Simulation summary

According to DFT (LDA), Ga5 Hf5 In7 Sn3 [#22] has a volume of the conventional unit cell (Z = 4) of 1546 Å³ and a volume per atom of 19.33 Å³.

According to DFT (LDA), Ba2 O6 Ru1 Ti1 [#25] has a volume of the unit cell (10 atoms) of 122.5 Å³.

At the PET-OMat-S (machine-learned potential) level, L10 FeNi shows a unit cell volume of 22.39 Å³ and a number of atoms in the cell of 2.

According to PET-OMAD-S (machine-learned potential), As1 Ga4 P3 [#156] has a volume of the conventional unit cell of 165.8 Å³ and a number of formula units Z of 1.

According to r2SCAN+rVV10, Ni1 Pt2 S6 [#162] has a cell volume of 164.0 Å³ and a number of atoms in the cell of 9.

According to r2SCAN+rVV10, Cs1 K1 O1 [#160] has a conventional cell volume (hexagonal axes) of 242.0 Å³ and a number of atoms in the cell of 9.

At the DFT-PBEsol level, Hg1 Mg2 Mn1 Te4 [#156] (remark: not the ground state) shows a unit cell volume of 263.6 Å³, a number of formula units Z of 1 and a volume per atom of 32.95 Å³.

At the MS-B86bl level, B3 Rh2 [#194] shows a cell volume of 97.27 Å³ and a number of formula units Z of 2.